Computed values

* Cs₃RbLi₂BiAs in P3m1: r2SCAN volume of the conventional unit cell 328.8 Å³, number of formula units Z 1
* C<sub>6</sub>H<sub>11</sub>NO<sub>5</sub> in P1: SevenNet-l3i5+D3(BJ) (machine-learned potential) volume of the conventional unit cell (Z = 1) 184.6 Å³
* W<sub>2</sub>SSe<sub>3</sub> in P2<sub>1</sub>/m: r2SCAN+D3(BJ) volume of the conventional unit cell (12 atoms) 239.3 Å³
* rhombohedral LiNbO<sub>3</sub> in R3c: revPBE volume of the conventional unit cell (hexagonal axes, 30 atoms) 335.5 Å³
* MgMoF<sub>6</sub> in Fm-3m: MACE-MPA-0 (machine-learned potential) volume of the conventional unit cell 520.5 Å³, number of formula units Z 4
* Cs<sub>2</sub>BiCrF<sub>6</sub> in I4/mmm: r2SCAN+U volume of the conventional unit cell 414.4 Å³, number of atoms in the cell 20
* CaSc2In9 in P4/mmm: r2SCAN volume of the conventional unit cell (Z = 1) 283.1 Å³
* BaLaZr<sub>3</sub>Os<sub>2</sub>SnS in P4/nmm: r2SCAN volume of the conventional unit cell 907.2 Å³, number of atoms in the cell 36
* Ac2CuO4 in I4/mmm: r2SCAN volume of the conventional unit cell 204.1 Å³, number of formula units Z 2
* Y<sub>2</sub>ZnSb<sub>4</sub> in P-4m2: r2SCAN volume of the conventional unit cell (7 atoms) 185.0 Å³
* Hf<sub>5</sub>AgHg<sub>2</sub> in P4<sub>2</sub>/mcm: r2SCAN volume of the conventional unit cell 326.6 Å³, number of formula units Z 2
* NaMnGeF<sub>7</sub> in Pnn2: r2SCAN volume of the conventional unit cell 507.2 Å³, number of formula units Z 4
* alpha-quartz SiO<sub>2</sub>: non-SCC DFTB (tight binding) volume of the conventional unit cell (9 atoms) 110.6 Å³, volume per atom 12.29 Å³
* Lu<sub>3</sub>PdNi<sub>2</sub> in P4/mmm: r2SCAN volume of the conventional unit cell (6 atoms) 110.0 Å³, volume per atom 18.33 Å³
* Y<sub>2</sub>PdSi in Amm2: HSE06 volume of the conventional unit cell (8 atoms) 180.3 Å³
* InGeS3 in P-31m: HSE06 volume of the conventional unit cell (10 atoms) 263.8 Å³
* Y<sub>3</sub>Sc<sub>2</sub>InN<sub>6</sub> in P2/m: PBEsol volume of the conventional unit cell (12 atoms) 156.1 Å³, volume per atom 13.01 Å³
* Ba<sub>2</sub>Au in R-3m: PBEsol volume of the conventional unit cell (hexagonal axes, 9 atoms) 421.1 Å³, volume per atom 46.79 Å³
* MgGa<sub>2</sub> in R-3m: LDA volume of the conventional unit cell (hexagonal axes) 182.9 Å³, number of atoms in the cell 9
* Zn<sub>3</sub>CdS<sub>3</sub>Se in Amm2: LDA volume of the conventional unit cell 332.4 Å³, number of formula units Z 2, volume per atom 20.77 Å³
* Ga5ScN6 in Pmm2: MACE-MPA-0 (machine-learned potential) volume of the conventional unit cell (12 atoms) 145.3 Å³, volume per atom 12.11 Å³
* Au in Im-3m: MACE-MPA-0 (machine-learned potential) volume of the conventional unit cell (2 atoms) 36.42 Å³, volume per atom 18.21 Å³
* Hf<sub>2</sub>B in Pnma: r2SCAN volume of the conventional unit cell 194.2 Å³, number of atoms in the cell 12, volume per atom 16.18 Å³
* Mg<sub>3</sub>Hg<sub>2</sub>Se<sub>5</sub> in I-4m2: PBEsol+D3 volume of the conventional unit cell 536.4 Å³, number of formula units Z 2
* Pd<sub>9</sub>ZnIn<sub>2</sub> in P4/mmm: r2SCAN volume of the conventional unit cell (12 atoms) 186.0 Å³
* Sc<sub>2</sub>Ni<sub>2</sub>Zn in Immm: PBEsol volume of the conventional unit cell 153.5 Å³, number of formula units Z 2
* SnGeP<sub>2</sub> in I-42d: r2SCAN+SOC volume of the conventional unit cell 363.7 Å³, number of formula units Z 4
* Ti<sub>3</sub>GeO<sub>8</sub> in C222: r2SCAN volume of the conventional unit cell (24 atoms) 268.3 Å³
* Li<sub>3</sub>TaS<sub>4</sub> in P-43m: LDA volume of the conventional unit cell (8 atoms) 204.9 Å³
* ZrSnS<sub>4</sub> in P2/m: r2SCAN+D3(BJ) volume of the conventional unit cell (6 atoms) 138.3 Å³
* W<sub>4</sub>Cr<sub>9</sub> in R-3m: r2SCAN volume of the conventional unit cell (hexagonal axes, 39 atoms) 507.8 Å³
* rock salt InP in Fm-3m: PBE volume of the conventional unit cell (Z = 4) 171.9 Å³